YScV₂O₈ (space group I-4m2); PET-OMAD-S (machine-learned potential); unit cell volume (24 atoms) 297.1 Å³
Mg17Al11Si (space group Cm); r2SCAN; cell volume (58 atoms) 1137 Å³; volume per atom 19.60 Å³
Al₃GaP₄ (space group Amm2); MACE-MPA-0 (machine-learned potential); unit cell volume 346.5 Å³; number of formula units Z 2
Er₂TiRe₂Si₃ (space group Cmcm); r2SCAN; volume of the unit cell 533.1 Å³; number of formula units Z 4
cinnabar CdTe (space group P3₁21); rMS-RPBEl; conventional cell volume (6 atoms) 190.6 Å³
InSbS₃ (space group Cmc2₁); r²SCAN+D3(BJ); cell volume V 474.1 Å³; number of formula units Z 4
HfPdGe (space group F-43m); AM05; volume of the unit cell (Z = 4) 221.6 Å³
fcc Cs; PBE+D4; unit cell volume 477.1 Å³; number of atoms in the cell 4
Ba₃Lu₂O₆ (space group I4/mmm); r2SCAN; conventional cell volume 398.4 Å³; number of formula units Z 2
MnFe4Ni11 (space group Cm); PBE; volume of the conventional unit cell 360.6 Å³; number of formula units Z 2
Sc₂GaAlO₆ (space group Cm); SevenNet-l3i5 (machine-learned potential); cell volume V 227.7 Å³; number of formula units Z 2
LiHfIrSn (space group F-43m); LDA; unit cell volume (16 atoms) 255.2 Å³
La₃YNi₄ (space group Cm); r2SCAN; volume of the conventional unit cell 351.4 Å³; number of atoms in the cell 16
TaGaF₆ (space group Fm-3m); r2SCAN; unit-cell volume 742.7 Å³; number of atoms in the cell 32; volume per atom 23.21 Å³
MgZnGe₂O₆ (space group R3); RPBE; conventional cell volume (hexagonal axes) 317.6 Å³; number of formula units Z 3
Fe3PtNi4 (space group P-1); r2SCAN; unit cell volume (8 atoms) 93.73 Å³
MoNi4 (space group I4/m); PBEsol; unit-cell volume (Z = 2) 112.2 Å³
Cd₃BN₃ (space group P4/mmm); r2SCAN; unit cell volume (7 atoms) 93.95 Å³
MgBe₃O₄ (space group Cm); MACE-MPA-0 (machine-learned potential); unit cell volume (Z = 2) 133.7 Å³
Pd₄SiGe₃ (space group Pm); PBEsol; cell volume 124.1 Å³; number of formula units Z 1
Hg₃Zn₃SSe₅ (space group P3m1); vdW-DF-cx; cell volume (Z = 1) 313.6 Å³; volume per atom 26.13 Å³
MoZr2TiN2 (space group Amm2); PBEsol; cell volume V 165.2 Å³; number of formula units Z 2
RbKTl₂Br₃Cl (space group Pm); r2SCAN; unit-cell volume 296.3 Å³; number of formula units Z 1; volume per atom 37.04 Å³
BiVO₄ (space group P2/m); MACE-MPA-0 (machine-learned potential) (remark: doubtful: it relaxed to a cell whose proportions differ from the given one's by over 8%); unit cell volume 77.45 Å³; number of formula units Z 1
Be₂NH (space group Pna2₁); r2SCAN; unit cell volume (16 atoms) 120.6 Å³; volume per atom 7.540 Å³
Zn3Be3Se5Te (space group P3m1); r²SCAN+SOC; unit-cell volume (Z = 1) 250.3 Å³; volume per atom 20.86 Å³
MgNi₄O₅ (space group I4/m); r2SCAN; cell volume (Z = 2) 181.2 Å³
TiMoC₂ (space group R-3m); r2SCAN; unit-cell volume (hexagonal axes, Z = 6) 246.7 Å³
Mg₂AsI (space group R3m); vdW-DF2; unit cell volume (hexagonal axes, Z = 3) 418.1 Å³; volume per atom 34.84 Å³
BaPtAl (space group P-6m2); PET-OMat-S (machine-learned potential); volume of the unit cell (Z = 1) 83.22 Å³; volume per atom 27.74 Å³
wurtzite GaN (space group P63mc); revPBE; volume of the conventional unit cell (4 atoms) 48.42 Å³
rock-salt RbH (space group Fm-3m); PBEsol; unit cell volume 208.2 Å³; number of atoms in the cell 8; volume per atom 26.02 Å³